* amorphous silicon-oxygen (33.3 at.% Si and 66.7 at.% O), Mo_Si center: HSE06 (remark: this method failed its lab check; a learned potential made the glass; HSE06 spreads holes too much in silica) SD of the (+2/+1) level above E_V over sites 0.33 eV, SD of the (+1/0) level above E_V over sites 0.10 eV, SD of the (0/-1) level above E_V over sites 0.17 eV
* tetragonal Cs3Nb2OCl10 in I4/mmm: r2SCAN+rVV10 Nb atomic magnetic moment μ(Nb) 0.22 μ_B, O atomic magnetic moment μ(O) -0.07 μ_B
* orthorhombic Cs2RbInBiAs in Ima2: HSE06 calculated band gap E_g 0.95 eV
* monoclinic Ge4Se3Te in Pm, -0.8% uniaxial strain along [010]: optPBE-vdW (remark: doubtful) electron band mass 0.31 m_e
* LaZnRhGe2 in I-4m2: PBEsol E_f -0.71 eV per atom
* cubic Na6VO5Br in F-43m: r2SCAN electron effective mass m_n* (density of states) 14 m_e, N_c at 300 K 1.3e+21 cm^-3, energy separation between the two lowest conduction bands 0.00 eV, energy separation between the two highest valence bands 0.00 eV
* monoclinic SnP2S7 in C2/c: r2SCAN+rVV10 E_f -0.32 eV per atom
* orthorhombic ZrVMo in Imma: PET-OMat-S (machine-learned potential) V/N 17.5 Å³ per atom
* tetragonal HfNiPtCu in I-4m2: r2SCAN quadrupole asymmetry parameter for hafnium 0.00, V_zz at the Ni nucleus 0.56 ×10²¹ V/m², quadrupole asymmetry parameter for nickel 0.00
* infinite-layer SrCuO2 in P4/mmm: PBEsol+U high-frequency relative permittivity 9.43, ε_0 − ε_∞ 7.64, RI 3.07, optical birefringence 1.454, normal-incidence reflectance below the band gap 0.259, electronic polarizability α_e 9.18 Å³ per formula unit
* rhombohedral YScO3 (yttrium scandate) in R3c: SOGGA calculated band gap E_g 4.51 eV [measured: YScO3 (phase not stated): band gap 5.8 eV (film, co-sputtered on Ge)]
* orthorhombic TaIrZn in Imm2: PBEsol E_f -0.33 eV per atom
* orthorhombic MgAgPdAu in Pmmm: r2SCAN E_f -0.45 eV per atom
* triclinic NaCrHf2F11 in P-1: r2SCAN+U E_f -3.69 eV per atom
* triclinic Mn2CrV3(PO4)6 in P1: HSE06 calculated band gap E_g 1.78 eV
* MgInF3 in Pm-3m: r2SCAN+rVV10 crystal density 4.89 g/cm3, ΔE vs. competing phases 93 meV atom⁻¹, cohesive energy 4.41 eV per atom